Simulation summary

Pd4Ga3Al in R3
functional: r²SCAN
shear modulus of elasticity: 60.4 GPa
tensile modulus: 160 GPa
transverse contraction ratio: 0.33
ρ: 9.38 g/cm^3
bulk modulus (K): 154 GPa
universal elastic anisotropy index: 0.02

C30H30O4 in P-1
functional: HSE06
calculated band gap E$_{g}$: 1.75 eV

LaRuSi$_{3}$ in I4mm
functional: phonons alone in r²SCAN, at 300 K
mean free path of conduction electrons at 300 K with the r2SCAN meta-GGA: 6.9 nm

MnPd$_{7}$ in Fm$\bar{3}$m
functional: r²SCAN
absorption cross section per unit volume of a small sphere in water from 400 to 700 nm: 19 μm²/μm³
absorption cross section per unit volume of a small sphere in water from 700 to 1350 nm: 3.4 μm²/μm³

Sn$_{2}$Ge$_{4}$SeTe$_{5}$ in P3m1
functional: HISS
electron effective mass m*: 0.21 m₀

Ca$_{2}$Pt$_{4}$Zn$_{3}$Ga in P$\bar{4}$m2
functional: r²SCAN
shear modulus of elasticity: 25.6 GPa
tensile modulus: 71.3 GPa
transverse contraction ratio: 0.39
ρ: 10.1 g/cm^3
bulk modulus (K): 107 GPa
universal elastic anisotropy index: 0.28

C-type Pr$_{2}$O$_{3}$(110) with a cubic InSb(110) overlayer
functional: r²SCAN+rVV10 with HSE06 band edges
remark: 4f levels left out
valence band lineup (InSb measured from Pr$_{2}$O$_{3}$): 2.28 eV
conduction band lineup (InSb measured from Pr$_{2}$O$_{3}$): -2.68 eV

InCrSe$_{3}$ in Cmc2$_{1}$
functional: r²SCAN+rVV10
hole effective mass along b: 0.29 m₀
m$_{h}$* along c: 0.98 m₀
hole mass along the a-axis: 1.2 m₀

HP-bismuth oxide
functional: a photodiode's simulation (drift-diffusion, with HSE06's gap and AMSET on r²SCAN's bands)
photodiode 3 dB bandwidth: 5.12 GHz
bandwidth-efficiency product: 2.71 GHz
saturation photocurrent per unit area: 4838.0 A/cm²

a-Al$_{0.37}$Sr$_{0.3}$B$_{0.27}$Si$_{0.06}$O$_{1.38}$
functional: r²SCAN+rVV10
remark: a learned potential made the glass
mass density: 3.264 g/cm^3
tensile modulus: 63.517 GPa
average cation coordination: 4.779
avg. bond length: 2.075 Å
ΔE$_{f}$: -3.088 eV/atom

LaPt$_{5}$Ga$_{2}$ in Immm
functional: r²SCAN
E$_{form}$: -0.85 eV/atom

MgFeGaO$_{4}$ in P4$_{1}$22, double counting: following, bands: pbesol, kelvin: 600
functional: PBEsol+DMFT at 600 K
fractional character of one magnetic ion type at the poorer band-gap edge from DMFT: 42 %